First-principles data

Pr(OH)2Cl (P2_1/m) / r2SCAN meta-GGA (remark: 4f levels left out) / energy above hull 0.0 meV/atom / density 4.48 g/cm³
Ba2Rh3 (P-3m1) / r²SCAN+rVV10 / reflectance (450 nm) 53 % / reflectance (550 nm) 55 % / reflectance (633 nm) 54 % / reflectance (650 nm) 55 %
Ca8RhAu2 (C2/m) / r2SCAN meta-GGA / interband ε2 (0.5 eV) 63 / interband ε2 (0.75 eV) 37 / interband ε2 (1 eV) 26 / interband ε2 (1.25 eV) 19 / interband ε2 (1.5 eV) 15 / interband ε2 (2 eV) 8.0
Ta2TiO6 (P42/mnm), (001) surface, 8.9 Å film / r²SCAN+rVV10 (remark: doubtful: it includes the strain energy of another functional's geometry) / surface energy 1.84 J/m2